First-principles data

At the r²SCAN level, Al2SiCN2 in Cmc21 shows a magnetic moment per formula unit of 0.00 μB.